Calculated properties

Task: estimate the r2SCAN+rVV10 result for NaCd2AlSe4 (I-42m).
Answer: electrons per atom (filled shells, Cd 4d) 10, band centre from the valence band top (filled shells, Cd 4d) -7.66 eV, electrons per atom (filled shells, Al 3p) 1.7, electrons per atom (filled shells, Se 4p) 5.0 and band centre from the valence band top (filled shells, Se 4p) -1.71 eV

Q: What does r2SCAN meta-GGA give for Li6Gd(BO3)3 (P2_1/c)?
A: The electrons per atom (filled shells, O 2p) is 5.1 and the band centre from the valence band top (filled shells, O 2p) is -2.56 eV.

Q: What does r2SCAN meta-GGA give for ThTaN3 (Pm-3m)?
A: The electrons per atom (filled shells, N 2p) is 4.1 and the band centre from the valence band top (filled shells, N 2p) is -3.08 eV.

Q: What does r2SCAN meta-GGA give for Rh2Cu (P-3m1)?
A: The electrons per atom (filled shells, Rh 4d) is 8.2, the band centre from the Fermi level (filled shells, Rh 4d) is -3.00 eV, the electrons per atom (filled shells, Cu 3d) is 9.7 and the band centre from the Fermi level (filled shells, Cu 3d) is -2.67 eV.

Task: estimate the r2SCAN+rVV10 result for C11H13NO (P2_1).
Answer: electrons per atom (filled shells, N 2p) 4.2 and band centre from the valence band top (filled shells, N 2p) -5.38 eV

Q: What does r2SCAN meta-GGA give for RaSrHfSnO6 (F-43m)?
A: The electrons per atom (filled shells, O 2p) is 5.1 and the band centre from the valence band top (filled shells, O 2p) is -1.73 eV.

Task: estimate the r2SCAN meta-GGA result for Ti3NiBi (P2_1/m).
Answer: electrons per atom (filled shells, Ti 3d) 3.0, band centre from the Fermi level (filled shells, Ti 3d) -1.66 eV, electrons per atom (filled shells, Ni 3d) 8.8, band centre from the Fermi level (filled shells, Ni 3d) -2.68 eV, electrons per atom (filled shells, Bi 6s) 1.7 and band centre from the Fermi level (filled shells, Bi 6s) -11.78 eV

Task: estimate the r2SCAN+rVV10 result for Cd2SbP2I (C2/c).
Answer: electrons per atom (filled shells, Cd 4d) 10, band centre from the valence band top (filled shells, Cd 4d) -8.38 eV, electrons per atom (filled shells, Sb 5s) 1.7, band centre from the valence band top (filled shells, Sb 5s) -8.91 eV, electrons per atom (filled shells, Sb 5p) 3.5 and electrons per atom (filled shells, P 3p) 3.8